r2SCAN+U gives SrNi2F6 (space group P-31m) an average Sr vibrational frequency ωav of 138 cm⁻¹, an average Ni vibrational frequency ωav of 237 cm⁻¹ and an average F vibrational frequency ωav of 288 cm⁻¹.